CoSnTb (No. 62) was studied in r2SCAN meta-GGA, where its orbital-resolved DOS at EF for Tb 5d (eV⁻¹ per Tb atom) equals 0.54, its orbital-resolved DOS at EF for Co 3d (eV⁻¹ per Co atom) equals 0.67, its orbital-resolved DOS at EF for Sn 5s (eV⁻¹ per Sn atom) equals 0.010 and its orbital-resolved DOS at EF for Sn 5p (eV⁻¹ per Sn atom) equals 0.18.